Computed values

formula & space group & method & remark & net magnetic moment [μB per formula unit] \\
\hline
rhombohedral Li4 Mn1 Ni3 O8 & R-3m, rhombohedral & r2SCAN meta-GGA & the magnetic order is undecided & 1.01 \\
BaRuP & P4/nmm & r2SCAN+rVV10 & - & 0.00 \\